Computed values

compound, space group, system, method, electronic specific-heat coefficient γ [mJ/(mol K²)], lab value
CoIr2In3, P-3m1, on the lattice of CoNi2In3, PBEsol+DMFT, 23.154, -
SrTi2O4, Cmcm, on the lattice of CaTi2O4, PBEsol+DMFT, 10.150, -
PdNi4Cu4, I4/mmm, -, PBEsol+DMFT, 51.228, -
Ti2VSn2S10, C2/m, "nanosheet, 2L", PBEsol+DMFT, 42.72, -
CaRhBi2, P4/nmm, -, PBEsol+DMFT, 7.716, -
Hf6ZrTiAs2, P4/mmm, -, PBEsol+DMFT, 21.86, -
Ta5Ru, Cmmm, -, PBEsol+DMFT, 11.148, -
(010) ScRhGe surface, Pnma, thickness t = 8.2 Å, PBEsol+DMFT, 3.981, -
Gd2CoIr5Pt4, Immm, -, PBEsol+DMFT, 37.88, -
WRuAl2, Amm2, -, PBEsol+DMFT, 8.496, -
CrRh3, Pm-3m, -, PBEsol+DMFT, 35.972, -
chromium (Cr), Im-3m, -0.5% equibiaxial strain in (001), PBEsol+DMFT, 1.870, "unstrained Cr (bcc, Im-3m): Sommerfeld coefficient 1.4 mJ/(mol K²)"
TiAl2, Pmmn, -, PBEsol+DMFT, 5.970, -
(110) MgSc3Pd2 surface, P4/mmm, thickness t = 7.1 Å, PBEsol+DMFT, 14.844, -
HfZrCo2Zn, C2, -, PBEsol+DMFT, 12.410, -
PdHBr6, C2/m, -, PBEsol+DMFT, 11.536, -